DFT results

Compound  Space group  System  Method  Remark  Result
Ra2LuTaO6  Fm-3m  -  r2SCAN + spin-orbit coupling  -  VB spin splitting 0.00 meV; valence-band spin-splitting constant 0.00 eV Å; spin splitting of the conduction band 0.00 meV; spin-splitting coefficient α_CB 0.00 eV Å
InAl2P3  Cc  point defect P_In  HSE06 hybrid DFT  further charges may be stable  (2+/1+) double donor level above the valence band 1.12 eV; (2+/1+) double donor level below the conduction band 1.20 eV; (1+/0) donor level above the valence band 1.35 eV; (1+/0) donor level below the conduction band 0.97 eV